First-principles data

Ca3AlN3 (P21/c, #14), interstitial hydrogen atom, growth conditions most conducive to defect formation by r2SCAN with HSE06 band edges (remark: further charges may be stable) → E_form at the VBM (q = +1) -0.98 eV, E_form at the VBM (q = -1) 3.88 eV
CaSn(BO3)2 (R-3, #148), nitrogen atom occupying an oxygen lattice site, growth conditions most conducive to defect formation by r2SCAN with HSE06 band edges → E_form at the VBM (q = +3) 0.48 eV, E_form at the VBM (q = +2) 0.31 eV, E_form at the VBM (q = +1) 1.42 eV, E_form at the VBM (q = 0) 2.94 eV, E_form at the VBM (q = -1) 6.12 eV
LaV2O6(IO3) (Pbcm, #57), oxygen vacancy defect, defect at 4d (0.48, 1.0, 0.25), referenced to the host's decomposition phases by r2SCAN with HSE06 band edges → E_form at the VBM (q = +2) -1.94 eV, E_form at the VBM (q = +1) -0.23 eV, E_form at the VBM (q = 0) 1.75 eV, E_form at the VBM (q = -1) 4.98 eV
La3CuSnSe7 (P63, #173), antisite tin on the lanthanum sublattice, growth conditions most conducive to defect formation by r2SCAN+rVV10 with HSE06 band edges → E_form at the VBM (q = +1) 0.87 eV, E_form at the VBM (q = 0) 1.17 eV, E_form at the VBM (q = -1) 1.62 eV
Cs3Al2Sb3 (P21/m, #11), oxygen atom occupying an antimony lattice site, crystallographic site 2e at (0.68, 0.25, 0.27), synthesis conditions most favoring the defect by r2SCAN+rVV10 with HSE06 band edges → E_form at the VBM (q = +1) 0.62 eV, E_form at the VBM (q = 0) 1.83 eV, E_form at the VBM (q = -1) 3.52 eV
AlSiP (P3m1), Ge on P's site, site 1c at 2/3 1/3 0.42, in the growth that favours it most by r2SCAN with HSE06 band edges → E_form at the VBM (q = +1) 1.20 eV, E_form at the VBM (q = 0) 0.97 eV, E_form at the VBM (q = -1) 1.53 eV
Y2ScN3 (P-3m1, #164), zirconium atom occupying an yttrium lattice site, growth conditions most conducive to defect formation by r2SCAN with HSE06 band edges (remark: further charges may be stable; Its formation energy is below zero at every Fermi level, so either the crystal takes up this defect in bulk, or a competing phase that would limit it isn't listed) → E_form at the VBM (q = +1) -1.34 eV, E_form at the VBM (q = 0) -0.35 eV
SrCaSi (Pnma, #62), interstitial hydrogen atom, growth conditions most conducive to defect formation by r2SCAN with HSE06 band edges (remark: further charges may be stable) → E_form at the VBM (q = +1) 0.28 eV, E_form at the VBM (q = -1) 1.21 eV
Sr6SeS5 (C2/m), interstitial S, in the growth that favours it most by r2SCAN+rVV10 with HSE06 band edges → E_form at the VBM (q = +2) 1.29 eV, E_form at the VBM (q = +1) 1.26 eV, E_form at the VBM (q = 0) 1.59 eV, E_form at the VBM (q = -1) 5.23 eV, E_form at the VBM (q = -2) 7.98 eV
ZnAlSbTe (R3m, #160), antimony vacancy defect, growth conditions most conducive to defect formation by r2SCAN+rVV10 with HSE06 band edges (remark: further charges may be stable) → E_form at the VBM (q = -3) 6.62 eV
Cu2SiSe3 (Cc), Ni on Cu's site, site 4a at 0.01 0.25 0.5, in the growth that favours it most by r2SCAN with HSE06 band edges → E_form at the VBM (q = +1) 0.48 eV, E_form at the VBM (q = 0) 1.03 eV, E_form at the VBM (q = -1) 2.31 eV
ordered Cd0.5Zn0.5S (Pmc21, #26), aluminum atom occupying a zinc lattice site, growth conditions most conducive to defect formation by r2SCAN with HSE06 band edges → E_form at the VBM (q = +1) -1.87 eV, E_form at the VBM (q = 0) 0.72 eV
beta-Li3TaO4 (C2/c), Mg on Li's site, site 8f at 0.04 0.1 0.13, in the growth that favours it most by r2SCAN with HSE06 band edges (remark: further charges may be stable) → E_form at the VBM (q = +1) -4.25 eV, E_form at the VBM (q = 0) 0.60 eV, E_form at the VBM (q = -1) 6.29 eV, E_form at the VBM (q = -2) 11.92 eV, E_form at the VBM (q = -3) 17.47 eV
Ag2InGaSe4 (I-4), F on Se's site, in the growth that favours it most by r2SCAN+rVV10 with HSE06 band edges → E_form at the VBM (q = +1) 0.69 eV, E_form at the VBM (q = -1) 2.46 eV
BiPS4 (Ibca, #73), interstitial hydrogen atom, growth conditions most conducive to defect formation by r2SCAN+rVV10 with HSE06 band edges → E_form at the VBM (q = +1) -0.65 eV, E_form at the VBM (q = -1) 3.46 eV
Ga2GeO5 (Cmcm, #63), silicon atom occupying a gallium lattice site, growth conditions most conducive to defect formation by r2SCAN with HSE06 band edges → E_form at the VBM (q = +1) -2.31 eV, E_form at the VBM (q = 0) 2.22 eV
half-Heusler TbPtSb, germanium atom occupying an antimony lattice site, growth conditions most conducive to defect formation by r2SCAN with HSE06 band edges → E_form at the VBM (q = 0) 0.54 eV, E_form at the VBM (q = -1) 0.55 eV
SrHg2O2Cl2 (P21/c, #14), praseodymium atom occupying a mercury lattice site, defect on 4e at 0.4, 0.67, 0.37, at the chemical potentials of the phases the host would decompose to by r2SCAN with HSE06 band edges (remark: further charges may be stable) → E_form at the VBM (q = +1) -1.38 eV, E_form at the VBM (q = -1) 4.41 eV
ordered HgGeAs0.5P1.5 (C2, #5), phosphorus vacancy defect, 4c site (0.25, 0.24, 0.28), most favorable growth conditions for this defect by r2SCAN with HSE06 band edges (remark: further charges may be stable) → E_form at the VBM (q = 0) 1.68 eV, E_form at the VBM (q = -1) 1.82 eV, E_form at the VBM (q = -2) 2.82 eV
Ag4SiO4 (P42/n), F on O's site, in equilibrium with the phases into which the crystal would decompose by r2SCAN with HSE06 band edges → E_form at the VBM (q = +1) 0.29 eV
Ba2InGaO5 (Imma, #74), magnesium atom occupying a gallium lattice site, growth conditions most conducive to defect formation by r2SCAN with HSE06 band edges (remark: further charges may be stable) → E_form at the VBM (q = +1) 1.11 eV, E_form at the VBM (q = -1) 1.19 eV
ZrNBr (R-3m, #166), antisite nitrogen on the bromine sublattice, growth conditions most conducive to defect formation by r2SCAN+rVV10 with HSE06 band edges → E_form at the VBM (q = +2) 1.63 eV, E_form at the VBM (q = +1) 2.18 eV, E_form at the VBM (q = -2) 5.39 eV
Cu2CdGeTeSe3 (Cm, #8), antisite selenium on the tellurium sublattice, growth conditions most conducive to defect formation by r2SCAN+rVV10 with HSE06 band edges → E_form at the VBM (q = 0) -0.08 eV
Sc2SeS2 (Immm, #71), sulfur vacancy defect, growth conditions most conducive to defect formation by r2SCAN with HSE06 band edges (remark: further charges may be stable) → E_form at the VBM (q = +2) -1.12 eV, E_form at the VBM (q = +1) 0.43 eV, E_form at the VBM (q = 0) 2.35 eV
LiAlGe (F-43m, #216), nitrogen atom occupying a germanium lattice site, growth conditions most conducive to defect formation by r2SCAN with HSE06 band edges → E_form at the VBM (q = +1) 3.43 eV, E_form at the VBM (q = 0) 3.71 eV
ZnAl2Se4 (I-4, #82), aluminum interstitial, growth conditions most conducive to defect formation by r2SCAN with HSE06 band edges → E_form at the VBM (q = +1) 0.34 eV, E_form at the VBM (q = 0) 3.59 eV, E_form at the VBM (q = -1) 6.90 eV
Bi3GaS6 (Cmc21, #36), interstitial hydrogen atom, growth conditions most conducive to defect formation by r2SCAN+rVV10 with HSE06 band edges → E_form at the VBM (q = +1) -0.46 eV, E_form at the VBM (q = -1) 2.83 eV
rock-salt SrSe (Fm-3m), O on Se's site, in the growth that favours it most by r2SCAN+rVV10 with HSE06 band edges → E_form at the VBM (q = +2) 1.66 eV, E_form at the VBM (q = 0) 1.38 eV
ordered Mg0.5Zn0.5Se (Pna21, #33), antisite magnesium on the zinc sublattice, growth conditions most conducive to defect formation by r2SCAN+rVV10 with HSE06 band edges → E_form at the VBM (q = 0) 0.01 eV
LuBiO3 (Pnma), Bi on Lu's site, in the growth that favours it most by r2SCAN with HSE06 band edges (remark: further charges may be stable) → E_form at the VBM (q = +2) -1.31 eV
CdGaPS (R3m, #160), silicon atom occupying a gallium lattice site, growth conditions most conducive to defect formation by r2SCAN with HSE06 band edges → E_form at the VBM (q = +1) -1.05 eV, E_form at the VBM (q = 0) 1.06 eV, E_form at the VBM (q = -1) 3.89 eV
Sr2TaN3 (C2/c, #15), strontium vacancy defect, at (0.24, 0.2, 0.86), Wyckoff 8f, defect E_form minimized over allowed chemical potentials by r2SCAN with HSE06 band edges (remark: further charges may be stable) → E_form at the VBM (q = 0) 3.73 eV, E_form at the VBM (q = -2) 5.80 eV